First-principles data

Formula & Symmetry & Functional & Result & measured \\
\hline
Co8RuS8 & Fm-3m & DFT-r2SCAN & shear modulus 80.9 GPa; Young's modulus 200 GPa; Poisson ratio 0.23; density 5.80 g/cm³; hydrostatic bulk modulus 125 GPa; universal anisotropy index 0.18 & - \\
La$_{4}$O$_{4}$Se$_{2}$S & Amm2 & DFT-r2SCAN & shear modulus 36.1 GPa; Young's modulus 94.5 GPa; Poisson ratio 0.31; density 5.90 g/cm³; hydrostatic bulk modulus 81.8 GPa; universal anisotropy index 1.2 & - \\
vuagnatite (CaAlSiO$_{4}$(OH)) & - & DFT-r2SCAN & shear modulus 92.9 GPa; Young's modulus 230 GPa; Poisson ratio 0.24; density 3.43 g/cm³; hydrostatic bulk modulus 144 GPa; universal anisotropy index 0.15 & density 3.42 g/cm³ (vuagnatite, calculated from unit cell, X-ray density) \\
La$_{2}$YCu$_{9}$ & R$\bar{3}$m & DFT-r2SCAN & shear modulus 33.7 GPa; Young's modulus 90.7 GPa; Poisson ratio 0.34; density 7.95 g/cm³; hydrostatic bulk modulus 97.1 GPa; universal anisotropy index 0.08 & - \\
CdZn$_{2}$I$_{5}$ & C2/m & r²SCAN+rVV10 & shear modulus 8 GPa; Young's modulus 21 GPa & - \\
MgSi & P2$_{1}$/m & DFT-r2SCAN & shear modulus 36.3 GPa; Young's modulus 91.8 GPa; Poisson ratio 0.27; density 2.30 g/cm³; hydrostatic bulk modulus 63.9 GPa; universal anisotropy index 0.33 & - \\
La$_{6}$IrSe$_{5}$ & C2/m & r²SCAN+rVV10 & shear modulus 30.4 GPa; Young's modulus 79.1 GPa; Poisson ratio 0.30; density 6.95 g/cm³; hydrostatic bulk modulus 65.9 GPa & - \\
Zn$_{3}$In$_{2}$O$_{6}$ & P2$_{1}$/m & DFT-r2SCAN & shear modulus 42.3 GPa; Young's modulus 116 GPa; Poisson ratio 0.37; density 6.29 g/cm³; hydrostatic bulk modulus 135 GPa; universal anisotropy index 0.42 & - \\